CeK₃Sb₂Te₆ (No. 12) / r²SCAN+rVV10 / cell volume (24 atoms) 865.4 Å³
ordered Sr₁.₅Ca₀.₅CuSb (No. 115) / SevenNet-l3i5+D3(BJ) (machine-learned potential) / cell volume V 223.3 Å³ / number of atoms in the cell 8